[r²SCAN] Ni2ZrSi in P6_3/mmc, No. 194: CIELAB lightness = 73, redness (a*) = -6, yellowness (b*) = 2, C*ab = 6
[r²SCAN] Co2Zn2B in P4/mbm: EFG tensor eigenvalue Vzz for Co = -4.96 ×10²¹ V/m², EFG asymmetry parameter η at the Co site = 0.48, magnitude of the Co quadrupole coupling constant = 50.3 MHz, maximum cobalt nuclear quadrupole resonance (NQR) frequency = 10.5 MHz, EFG tensor eigenvalue Vzz for Zn = 6.96 ×10²¹ V/m², EFG asymmetry parameter η at the Zn site = 0.81